First-principles data

## Os2NiK3O9 in P-3m1
HSE results
max. abs. magnetic moment per Ni atom (within atomic spheres): 1.77 μB
max. abs. magnetic moment per Os atom (within atomic spheres): 0.47 μB
max. abs. magnetic moment per O atom (within atomic spheres): 0.19 μB

## Al8Fe3Mg9Si12O48 in P1
HSE results
max. abs. magnetic moment per Fe atom (within atomic spheres): 3.56 μB

## RhBa3N3 in P6_3/m
HSE results
max. abs. magnetic moment per Rh atom (within atomic spheres): 0.16 μB
max. abs. magnetic moment per N atom (within atomic spheres): 0.11 μB

## Cs2Mo3O19P5 in P2_1/m
HSE results
max. abs. magnetic moment per Mo atom (within atomic spheres): 1.69 μB
max. abs. magnetic moment per O atom (within atomic spheres): 0.24 μB

## V3SCl7 in Cm
HSE results
max. abs. magnetic moment per V atom (within atomic spheres): 1.72 μB

## VInCs2I6 in C2/m
HSE results
max. abs. magnetic moment per V atom (within atomic spheres): 2.06 μB

## IrMgF6 in R-3
HSE results
max. abs. magnetic moment per Ir atom (within atomic spheres): 0.55 μB

## UZnF6 in C2/m
HSE results
max. abs. magnetic moment per U atom (within atomic spheres): 1.67 μB